Compound	Space group	Functional	Result
WAg₇	I4/mmm	PET-OMat-S (machine-learned potential)	unit cell volume 280.8 Å³; number of formula units Z 2; volume per atom 17.55 Å³
ordered LiGa₀.₅Al₀.₅Se₂	I4̄2m	HSE	unit cell volume 367.9 Å³; number of atoms in the cell 16; volume per atom 22.99 Å³